| Crystal | Space group | Method | Result |
|---|---|---|---|
| BaZn(SO4)2 | P-3 | HSE06 hybrid DFT | electronic permittivity 2.64; refractive index 1.63; birefringence 0.009; reflectance below the gap 0.057; electronic polarisability 13.5 Å³ per formula unit |
| CsMnAs | P4/nmm, tetragonal | r2SCAN+rVV10 and HSE06 | electronic permittivity 7.07; ionic permittivity 3.25; refractive index 2.66; birefringence 0.405; reflectance below the gap 0.206; electronic polarisability 13.5 Å³ per formula unit |
| KAg₂TaSe₄ | Ama2, orthorhombic | HSE06 hybrid DFT | electronic permittivity 4.79; refractive index 2.19; birefringence 0.109; reflectance below the gap 0.139; electronic polarisability 31.1 Å³ per formula unit |
| Ca3Mn2O6 | I4/mmm | HSE06 hybrid DFT | electronic permittivity 4.40; refractive index 2.10; birefringence 0.090; reflectance below the gap 0.125; electronic polarisability 16.9 Å³ per formula unit |